First-principles data

With r2SCAN, we obtain for LaCu2 [P6/mmm] a square root of the c-axis mean-square displacement (MSD) of La at 298 K of 0.103 Å, a r.m.s. amplitude of thermal vibration of La transverse to the c-axis at T = 298 K of 0.112 Å, a square root of the c-axis mean-square displacement (MSD) of Cu at 298 K of 0.133 Å and a r.m.s. amplitude of thermal vibration of Cu transverse to the c-axis at T = 298 K of 0.108 Å. Calculations on CuS<sub>2</sub>O<sub>7</sub> [P-1, no. 2] with r2SCAN yield a Cu rms displacement from equilibrium along a, ⟨u_a²⟩^(1/2), at 298 K of 0.115 Å, a r.m.s. amplitude of vibration of copper parallel to the b axis at 298 K of 0.110 Å, a square root of the c-axis mean-square displacement (MSD) of Cu at 298 K of 0.108 Å, a S rms displacement from equilibrium along a, ⟨u_a²⟩^(1/2), at 298 K of 0.108 Å, a r.m.s. amplitude of vibration of sulfur parallel to the b axis at 298 K of 0.108 Å and a square root of the c-axis mean-square displacement (MSD) of S at 298 K of 0.108 Å. Calculations on Bi2FeCrO6 [R3] with r2SCAN+U yield a square root of the c-axis mean-square displacement (MSD) of O at 298 K of 0.086 Å and a r.m.s. amplitude of thermal vibration of O transverse to the c-axis at T = 298 K of 0.085 Å. Calculations on intermetallic Zr<sub>2</sub>Co<sub>2</sub>In [P4/mbm, no. 127] with r2SCAN yield a square root of the c-axis mean-square displacement (MSD) of Zr at 298 K of 0.067 Å, a r.m.s. amplitude of thermal vibration of Zr transverse to the c-axis at T = 298 K of 0.075 Å, a square root of the c-axis mean-square displacement (MSD) of Co at 298 K of 0.090 Å, a r.m.s. amplitude of thermal vibration of Co transverse to the c-axis at T = 298 K of 0.072 Å, a square root of the c-axis mean-square displacement (MSD) of In at 298 K of 0.086 Å and a r.m.s. amplitude of thermal vibration of In transverse to the c-axis at T = 298 K of 0.073 Å. With r2SCAN+rVV10, we obtain for AgZn<sub>2</sub>AlTe<sub>4</sub> (silver zinc aluminum telluride) [I-42m, no. 121] a square root of the c-axis mean-square displacement (MSD) of Te at 298 K of 0.113 Å and a r.m.s. amplitude of thermal vibration of Te transverse to the c-axis at T = 298 K of 0.111 Å. With r2SCAN, we obtain for Mg<sub>2</sub>Cu<sub>3</sub>SbO<sub>6</sub> [R-3c, no. 167] a square root of the c-axis mean-square displacement (MSD) of O at 298 K of 0.067 Å and a r.m.s. amplitude of thermal vibration of O transverse to the c-axis at T = 298 K of 0.077 Å. Calculations on Mn<sub>3</sub>Si<sub>2</sub>Te<sub>6</sub> [P-31c, no. 163] with r2SCAN+rVV10 yield a square root of the c-axis mean-square displacement (MSD) of Mn at 298 K of 0.133 Å, a r.m.s. amplitude of thermal vibration of Mn transverse to the c-axis at T = 298 K of 0.126 Å, a square root of the c-axis mean-square displacement (MSD) of Si at 298 K of 0.108 Å, a r.m.s. amplitude of thermal vibration of Si transverse to the c-axis at T = 298 K of 0.094 Å, a square root of the c-axis mean-square displacement (MSD) of Te at 298 K of 0.118 Å and a r.m.s. amplitude of thermal vibration of Te transverse to the c-axis at T = 298 K of 0.100 Å. Calculations on InZnAsTe [R3m, no. 160] with r2SCAN+rVV10 yield a square root of the c-axis mean-square displacement (MSD) of Te at 298 K of 0.104 Å and a r.m.s. amplitude of thermal vibration of Te transverse to the c-axis at T = 298 K of 0.107 Å. Calculations on SrLa3Mn3CrO12 [R3] with r2SCAN+U yield a square root of the c-axis mean-square displacement (MSD) of Sr at 298 K of 0.084 Å, a r.m.s. amplitude of thermal vibration of Sr transverse to the c-axis at T = 298 K of 0.077 Å, a square root of the c-axis mean-square displacement (MSD) of La at 298 K of 0.073 Å, a r.m.s. amplitude of thermal vibration of La transverse to the c-axis at T = 298 K of 0.071 Å, a square root of the c-axis mean-square displacement (MSD) of Mn at 298 K of 0.055 Å and a r.m.s. amplitude of thermal vibration of Mn transverse to the c-axis at T = 298 K of 0.055 Å. With r2SCAN, we obtain for marcasite-type OsTe<sub>2</sub> an Os rms displacement from equilibrium along a, ⟨u_a²⟩^(1/2), at 298 K of 0.054 Å, a r.m.s. amplitude of vibration of osmium parallel to the b axis at 298 K of 0.051 Å, a square root of the c-axis mean-square displacement (MSD) of Os at 298 K of 0.054 Å, a Te rms displacement from equilibrium along a, ⟨u_a²⟩^(1/2), at 298 K of 0.060 Å, a r.m.s. amplitude of vibration of tellurium parallel to the b axis at 298 K of 0.057 Å and a square root of the c-axis mean-square displacement (MSD) of Te at 298 K of 0.059 Å. Calculations on GeAsSe [C2/m, no. 12] with r2SCAN+rVV10 yield a Se rms displacement from equilibrium along a, ⟨u_a²⟩^(1/2), at 298 K of 0.115 Å, a r.m.s. amplitude of vibration of selenium parallel to the b axis at 298 K of 0.150 Å and a square root of the c-axis mean-square displacement (MSD) of Se at 298 K of 0.108 Å. With r2SCAN+U, we obtain for NaCrF<sub>6</sub> (sodium chromium fluoride) [Pnma, no. 62] a F rms displacement from equilibrium along a, ⟨u_a²⟩^(1/2), at 298 K of 0.175 Å, a r.m.s. amplitude of vibration of fluorine parallel to the b axis at 298 K of 0.180 Å and a square root of the c-axis mean-square displacement (MSD) of F at 298 K of 0.170 Å. Calculations on Ba<sub>3</sub>Sn<sub>2</sub>S<sub>7</sub> (barium tin sulfide) [P2<sub>1</sub>/c, no. 14] with r2SCAN+rVV10 yield a S rms displacement from equilibrium along a, ⟨u_a²⟩^(1/2), at 298 K of 0.130 Å, a r.m.s. amplitude of vibration of sulfur parallel to the b axis at 298 K of 0.143 Å and a square root of the c-axis mean-square displacement (MSD) of S at 298 K of 0.125 Å. With r2SCAN, we obtain for HfTiO4 [P21212] an O rms displacement from equilibrium along a, ⟨u_a²⟩^(1/2), at 298 K of 0.073 Å, a r.m.s. amplitude of vibration of oxygen parallel to the b axis at 298 K of 0.071 Å and a square root of the c-axis mean-square displacement (MSD) of O at 298 K of 0.073 Å. Calculations on SnNbMoO<sub>6</sub> (tin niobium molybdenum oxide) [P4<sub>2</sub>nm, no. 102] with r2SCAN+U yield a square root of the c-axis mean-square displacement (MSD) of O at 298 K of 0.067 Å and a r.m.s. amplitude of thermal vibration of O transverse to the c-axis at T = 298 K of 0.078 Å. Calculations on ZnNi<sub>2</sub>O<sub>4</sub> (zinc nickel oxide) [I4<sub>1</sub>/a, no. 88] with r2SCAN+U yield a square root of the c-axis mean-square displacement (MSD) of Zn at 298 K of 0.072 Å, a r.m.s. amplitude of thermal vibration of Zn transverse to the c-axis at T = 298 K of 0.072 Å, a square root of the c-axis mean-square displacement (MSD) of Ni at 298 K of 0.057 Å, a r.m.s. amplitude of thermal vibration of Ni transverse to the c-axis at T = 298 K of 0.058 Å, a square root of the c-axis mean-square displacement (MSD) of O at 298 K of 0.070 Å and a r.m.s. amplitude of thermal vibration of O transverse to the c-axis at T = 298 K of 0.071 Å.